compound, symmetry, functional, calculated min. direct gap [eV]
Li5RuO4, C2/m, HSE06, 3.29